1. Sc$_4$Ga$_2$O (scandium gallium oxide) in Fd$\bar{3}$m: r2SCAN conventional cell volume 1933 Å³, number of atoms in the cell 112
2. TaSSe in P6$_3$mc: optB88-vdW conventional cell volume (6 atoms) 127.8 Å³
3. α-FeSi$_2$: vdW-DF3-opt1 conventional cell volume 36.88 Å³, number of atoms in the cell 3, volume per atom 12.29 Å³
4. W$_3$MoO$_{12}$ (tungsten molybdenum oxide) in P4mm: PBEsol conventional cell volume (16 atoms) 222.5 Å³
5. Ru-Cu-Zn compound RuCuZn$_2$ in Cmcm: r2SCAN conventional cell volume 205.9 Å³, number of formula units Z 4
6. Pb$_3$Ge$_2$Si in P3m1: LAK conventional cell volume (Z = 1) 202.9 Å³
7. HgZn$_3$S$_2$Se$_2$ in Cmm2: r2SCAN conventional cell volume 361.9 Å³, number of formula units Z 2
8. SiO$_2$ in Cc: non-SCC DFTB (tight binding) conventional cell volume (Z = 8) 343.0 Å³, volume per atom 14.29 Å³
9. Mn-Fe-Co-Ni compound Mn$_3$Fe$_9$Co$_2$Ni in Cm: MEAM (force field) conventional cell volume 352.1 Å³, number of atoms in the cell 30, volume per atom 11.74 Å³
10. Rb2SBr6 in Fm-3m: PBEsol conventional cell volume 1101 Å³, number of atoms in the cell 36
11. Pd$_5$PbSb (palladium lead antimonide) in P4/mmm: PET-OMAD-S (machine-learned potential) conventional cell volume (Z = 1) 122.2 Å³
12. Ta$_4$Mo$_8$Ga$_3$AlB$_{16}$ in Pmmm: r2SCAN conventional cell volume 330.2 Å³, number of formula units Z 1
13. Ge$_{31}$Si in I$\bar{4}$3m: r2SCAN conventional cell volume 1455 Å³, number of formula units Z 2
14. cubic perovskite YAlO$_3$ in Pm$\bar{3}$m: SevenNet-0+D3(BJ) (machine-learned potential) conventional cell volume 50.28 Å³, number of formula units Z 1
15. double perovskite Ba$_2$CaWO$_6$ in Fm$\bar{3}$m: PET-OMat-S (machine-learned potential) conventional cell volume 618.6 Å³, number of atoms in the cell 40, volume per atom 15.47 Å³
16. Ni$_8$Ge$_2$B$_3$ in Pmmn: r2SCAN conventional cell volume (26 atoms) 255.8 Å³
17. Nb-Ru-Cu compound NbRuCu in I4mm: r²SCAN+SOC conventional cell volume 87.23 Å³, number of formula units Z 2, volume per atom 14.54 Å³
18. filled skutterudite CeFe4P12 in Im-3: BEEF-vdW conventional cell volume (34 atoms) 474.3 Å³
19. ErMnRu$_2$B$_4$ (erbium manganese ruthenium boride) in P$\bar{6}$m2: r2SCAN conventional cell volume 91.20 Å³, number of atoms in the cell 8, volume per atom 11.40 Å³
20. Pb$_3$Sn$_2$S$_5$ (lead tin sulfide) in C2/m: LDA conventional cell volume 494.0 Å³, number of atoms in the cell 20
21. hawleyite (CdS): SevenNet-0 (machine-learned potential) conventional cell volume 209.8 Å³, number of formula units Z 4
22. La2SnO in P3121: r2SCAN conventional cell volume (Z = 3) 362.6 Å³, volume per atom 30.22 Å³
23. Y2Hf2N3 in C2/m: r2SCAN conventional cell volume 212.0 Å³, number of formula units Z 2, volume per atom 15.14 Å³
24. Pt-Pd-Bi compound Pt$_2$Pd$_8$Bi in C2/m: PET-OMAD-S (machine-learned potential) conventional cell volume (22 atoms) 337.7 Å³
25. Cd$_3$SSe$_2$ in I$\bar{4}$m2: revPBE+D3(BJ) conventional cell volume (Z = 2) 331.0 Å³
26. Mg-Ag compound MgAg$_2$ in C2/m: optB88-vdW conventional cell volume 223.9 Å³, number of formula units Z 4
27. KLaO$_2$ (potassium lanthanum oxide) in P6$_3$/mmc: SevenNet-0 (machine-learned potential) conventional cell volume (8 atoms) 152.2 Å³
28. W-Mo-Cr compound WMoCr$_2$ in Fm$\bar{3}$m: r2SCAN conventional cell volume 218.1 Å³, number of atoms in the cell 16
29. MgTi2Rh5Pd4 in Pmm2: r2SCAN conventional cell volume 173.0 Å³, number of atoms in the cell 12, volume per atom 14.42 Å³
30. Pd-Au-Cu-Sn compound Pd$_2$AuCuSn$_4$ in P$\bar{3}$m1: mBEEF conventional cell volume 159.1 Å³, number of atoms in the cell 8, volume per atom 19.88 Å³
31. BaZrO$_3$ (barium zirconium oxide) in I4/mcm: r2SCAN conventional cell volume 297.5 Å³, number of atoms in the cell 20
32. Hf-Fe-Zn compound HfFeZn$_4$ in F$\bar{4}$3m: PBEsol conventional cell volume 329.3 Å³, number of formula units Z 4